DFT results

Q: What does r2SCAN with HSE06 band edges give for the Li_Zn defect in Ag2ZnSiS4 (Pmn2_1, orthorhombic) (remark: further charges may be stable)?
A: The N_unpaired (q = 0) is 1 and the N_unpaired (q = -1) is 0.00.

Q: What does r2SCAN+rVV10 with HSE06 band edges give for B vacancy in Bi3B5O12 (Pnma) (site 8d at 0.13 0.6 0.23)?
A: The N_unpaired (q = +1) is 0.00, the N_unpaired (q = 0) is 1, the N_unpaired (q = -1) is 0.00 and the N_unpaired (q = -3) is 0.00.

Task: estimate the r2SCAN+rVV10 with HSE06 band edges result for the Sb_Sn defect in Ag2CdSnSeS3 (Cm, monoclinic).
Answer: N_unpaired (q = +1) 0.00 and N_unpaired (q = 0) 1

Task: estimate the r2SCAN with HSE06 band edges result for the V_Ce defect in CeHf3O8 (P-1, triclinic).
Answer: N_unpaired (q = +3) 1, N_unpaired (q = +2) 0.00, N_unpaired (q = +1) 1, N_unpaired (q = 0) 0.00 and N_unpaired (q = -1) 1

Q: What does r2SCAN with HSE06 band edges give for the Al_Si defect in magnesium orthosilicate (Fd-3m, cubic) (remark: further charges may be stable)?
A: The N_unpaired (q = 0) is 1 and the N_unpaired (q = -1) is 0.00.

Task: estimate the r2SCAN with HSE06 band edges result for the Zn_i defect in alpha-zinc metaphosphate (C2/c, monoclinic) (remark: further charges may be stable).
Answer: N_unpaired (q = +2) 0.00, N_unpaired (q = +1) 1 and N_unpaired (q = 0) 0.00

Task: estimate the r2SCAN with HSE06 band edges result for the O_i defect in Bi4Ta2O11 (P-1, triclinic) (remark: further charges may be stable).
Answer: N_unpaired (q = +2) 0.00, N_unpaired (q = -1) 1 and N_unpaired (q = -2) 0.00

Q: What does r2SCAN+rVV10 with HSE06 band edges give for the Cr_In defect in ordered AgIn0.5Al0.5Se2 (I-4, tetragonal)?
A: The N_unpaired (q = +1) is 2, the N_unpaired (q = 0) is 3 and the N_unpaired (q = -1) is 4.

Q: What does r2SCAN with HSE06 band edges give for the Ge_Zr defect in zirconia (Pca2_1, orthorhombic)?
A: The N_unpaired (q = +2) is 0.00, the N_unpaired (q = +1) is 1, the N_unpaired (q = 0) is 0.00 and the N_unpaired (q = -2) is 0.00.

Q: What does r2SCAN with HSE06 band edges give for the Hf_Sc defect in Au3ScO6 (P-1, triclinic) (remark: further charges may be stable)?
A: The N_unpaired (q = +1) is 0.00 and the N_unpaired (q = 0) is 1.

Q: What does r2SCAN with HSE06 band edges give for the K_Ba defect in Ba(NO3)Cl (Pnma, orthorhombic) (remark: further charges may be stable)?
A: The N_unpaired (q = 0) is 1 and the N_unpaired (q = -1) is 0.00.

Task: estimate the r2SCAN with HSE06 band edges result for N on O's site in Sr2NdTaO6 (P21/c) (site 4e at 0.37 0.27 0.56).
Answer: N_unpaired (q = +2) 1, N_unpaired (q = +1) 0.00, N_unpaired (q = 0) 1 and N_unpaired (q = -1) 0.00

Task: estimate the r2SCAN with HSE06 band edges result for the Fe_Mg defect in ordered Mg0.5Hg0.25Cd0.25S (I-42m, tetragonal) (remark: further charges may be stable).
Answer: N_unpaired (q = +1) 5 and N_unpaired (q = 0) 4

Task: estimate the r2SCAN with HSE06 band edges result for the Li_Ca defect in petedunnite (CaZnSi2O6) (C2/c, monoclinic) (remark: further charges may be stable).
Answer: N_unpaired (q = 0) 1 and N_unpaired (q = -1) 0.00

Task: estimate the r2SCAN+rVV10 with HSE06 band edges result for the Zr_Sc defect in ScSbSe3 (P2_1/m, monoclinic).
Answer: N_unpaired (q = +1) 0.00, N_unpaired (q = 0) 1, N_unpaired (q = -1) 0.00 and N_unpaired (q = -2) 1

Task: estimate the r2SCAN with HSE06 band edges result for the V_N defect in La(CN2)Cl (P2_1/m, monoclinic) (at (0.57, 0.25, 0.84) on a 2e lattice site).
Answer: N_unpaired (q = +1) 0.00, N_unpaired (q = 0) 1, N_unpaired (q = -1) 0.00 and N_unpaired (q = -3) 0.00

Q: What does r2SCAN with HSE06 band edges give for C on B's site in Al3BC3 (P63cm) (site 4b at 1/3 2/3 0.26)?
A: The N_unpaired (q = +1) is 0.00 and the N_unpaired (q = 0) is 1.

Q: What does r2SCAN with HSE06 band edges give for the Cr_Cu defect in chalcopyrite copper aluminum diselenide?
A: The N_unpaired (q = +1) is 4 and the N_unpaired (q = 0) is 5.

Task: estimate the r2SCAN with HSE06 band edges result for the Mg_La defect in La2NBr2F (Ibam, orthorhombic).
Answer: N_unpaired (q = +1) 0.00, N_unpaired (q = 0) 1 and N_unpaired (q = -1) 0.00

Task: estimate the r2SCAN with HSE06 band edges result for the N_O defect in zinc oxide (P6_3mc, hexagonal) (Wyckoff position 2b at (1/3, 2/3, 0.96)) (remark: further charges may be stable).
Answer: N_unpaired (q = 0) 1 and N_unpaired (q = -1) 0.00

Q: What does r2SCAN with HSE06 band edges give for the Li_i defect in lithium hexafluorotantalate (R-3, rhombohedral) (remark: further charges may be stable)?
A: The N_unpaired (q = +1) is 0.00 and the N_unpaired (q = 0) is 1.

Q: What does r2SCAN with HSE06 band edges give for the S_P defect in ZnSnP14 (Pnma, orthorhombic) (Wyckoff position 8d at (0.14, 0.05, 0.12))?
A: The N_unpaired (q = +1) is 0.00, the N_unpaired (q = 0) is 1 and the N_unpaired (q = -1) is 0.00.

Q: What does r2SCAN+rVV10 with HSE06 band edges give for the S_O defect in αII-vanadyl phosphate (Wyck. 2c, x/a = 0.25, y/b = 0.25, z/c = 0.75)?
A: The N_unpaired (q = +4) is 0.00, the N_unpaired (q = +3) is 1 and the N_unpaired (q = 0) is 0.00.

Task: estimate the r2SCAN+rVV10 with HSE06 band edges result for Mg vacancy in MgZn2Te3 (Cc) (remark: further charges may be stable).
Answer: N_unpaired (q = -1) 1 and N_unpaired (q = -2) 0.00

Q: What does r2SCAN with HSE06 band edges give for the Fe_Zr defect in orthorhombic lead zirconate (remark: further charges may be stable)?
A: The N_unpaired (q = +1) is 3, the N_unpaired (q = 0) is 4, the N_unpaired (q = -1) is 5 and the N_unpaired (q = -2) is 4.

Q: What does r2SCAN with HSE06 band edges give for the V_Ag defect in AgZn2GaO4 (I-42m, tetragonal) (remark: further charges may be stable)?
A: The N_unpaired (q = 0) is 1 and the N_unpaired (q = -1) is 0.00.

Q: What does r2SCAN with HSE06 band edges give for the Mn_Mg defect in tilasite (CaMg(AsO4)F)?
A: The N_unpaired (q = +2) is 3, the N_unpaired (q = +1) is 4 and the N_unpaired (q = 0) is 5.

Task: estimate the r2SCAN with HSE06 band edges result for the Cl_O defect in Y2Mo4O15 (P2_1/c, monoclinic) (at (0.28, 0.65, 0.08) on a 4e lattice site) (remark: further charges may be stable).
Answer: N_unpaired (q = +1) 0.00 and N_unpaired (q = 0) 1

Task: estimate the r2SCAN+rVV10 with HSE06 band edges result for the N_Se defect in γ-Sr2GeSe4 (site multiplicity 4, Wyckoff letter b, coordinates 0.25, 0.08, 0.81).
Answer: N_unpaired (q = +2) 1, N_unpaired (q = +1) 0.00, N_unpaired (q = 0) 1 and N_unpaired (q = -1) 0.00

Task: estimate the r2SCAN with HSE06 band edges result for Sr vacancy in SrLaInO4 (Pca21).
Answer: N_unpaired (q = -1) 1 and N_unpaired (q = -2) 0.00

Q: What does r2SCAN with HSE06 band edges give for the V_N defect in ZnBeGe2N4 (I-4, tetragonal)?
A: The N_unpaired (q = +1) is 0.00, the N_unpaired (q = 0) is 1 and the N_unpaired (q = -1) is 0.00.

Q: What does r2SCAN+rVV10 with HSE06 band edges give for the V_I defect in thulium oxyiodide (P4/nmm, tetragonal)?
A: The N_unpaired (q = +1) is 0.00, the N_unpaired (q = 0) is 1 and the N_unpaired (q = -1) is 0.00.